At the r2SCAN0 level, Ba2Hg(BO3)2 in C2/m, No. 12 shows a volume of the conventional unit cell of 305.4 Å³, a number of atoms in the cell of 22 and a volume per atom of 13.88 Å³.
At the PBEsol level, CdZrO3 in R3c, No. 161 shows a volume of the conventional unit cell (hexagonal axes, 30 atoms) of 386.1 Å³.
At the r2SCAN+rVV10 level, Ti2ON2 in P1 shows a volume of the conventional unit cell of 416.4 Å³ and a number of formula units Z of 8.
At the r2SCAN+U level, KFe3(CO3)4 in C2, No. 5 shows a volume of the conventional unit cell (40 atoms) of 432.8 Å³.
At the r2SCAN+rVV10 level, Li2In2GeSe6 in Cc, No. 9 shows a volume of the conventional unit cell of 1135 Å³ and a number of atoms in the cell of 44.
At the r2SCAN+D3(BJ)-ATM level, Cu2InSeS2 in Cc shows a volume of the conventional unit cell of 494.0 Å³ and a number of formula units Z of 4.
At the r2SCAN+rVV10 level, KSc3O5 in Pnma, No. 62 shows a volume of the conventional unit cell (Z = 4) of 489.2 Å³.
According to GFN1-xTB (tight binding), C3Ge3Si2 in R3m, No. 160 has a volume of the conventional unit cell (hexagonal axes) of 372.8 Å³ and a number of formula units Z of 3.